RPBE gives Zn3In2S6 (space group P3m1) a volume of the unit cell (11 atoms) of 255.8 Å³.
optB88-vdW gives HfTe2 (space group P-3m1) a volume of the unit cell of 92.56 Å³, a number of formula units Z of 1 and a volume per atom of 30.85 Å³.
r²SCAN gives γ-BiB3O6 a volume of the unit cell (Z = 4) of 363.2 Å³.
r²SCAN+D3(BJ)-ATM predicts that InSbS3 (space group Cm) has a volume of the unit cell of 235.7 Å³ and a number of atoms in the cell of 10.
r²SCAN predicts that AlSnPO6 (space group P312) has a volume of the unit cell of 82.80 Å³ and a number of formula units Z of 1.
LDA gives CaMgP2Te3Se3 (space group P1) a volume of the unit cell (Z = 1) of 264.2 Å³.
r²SCAN+rVV10 predicts that wurtzite GaAs has a volume of the unit cell (4 atoms) of 90.00 Å³ and a volume per atom of 22.50 Å³.
r²SCAN+rVV10 gives Ca2CrN2 (space group C2/m) a volume of the unit cell (20 atoms) of 305.9 Å³ and a volume per atom of 15.30 Å³.
r²SCAN gives Sr6GeRu3SbO18 (space group P1) a volume of the unit cell (Z = 1) of 372.1 Å³ and a volume per atom of 12.83 Å³.
MACE-MPA-0 (machine-learned potential) predicts that Yb6O6Se2S (space group P-31m) (remark: doubtful: it relaxed to a cell whose proportions differ from the given one's by over 8%) has a volume of the unit cell of 278.5 Å³, a number of atoms in the cell of 15 and a volume per atom of 18.57 Å³.
PBE predicts that In2GaAlO6 (space group P-6m2) has a volume of the unit cell of 117.5 Å³ and a number of atoms in the cell of 10.
HSE06+D3 predicts that ThO2 (space group Fm-3m) has a volume of the unit cell (Z = 4) of 170.3 Å³.
PBEsol predicts that InGaAl2P4 (space group Cm) has a volume of the unit cell of 344.1 Å³ and a number of formula units Z of 2.
r²SCAN+U predicts that Sr2NiCoO6 (space group I4/mmm) has a volume of the unit cell of 224.0 Å³, a number of formula units Z of 2 and a volume per atom of 11.20 Å³.
r²SCAN+rVV10 predicts that HfZnP (space group Pnma) has a volume of the unit cell (Z = 4) of 190.9 Å³.
r²SCAN predicts that SrGeO3 (space group Pm-3m) has a volume of the unit cell (Z = 1) of 55.00 Å³.